First-principles data

r2SCAN run on LuO8P2Y (I-4m2, no. 119) finished: unit cell volume (Z = 2) = 281.0 Å³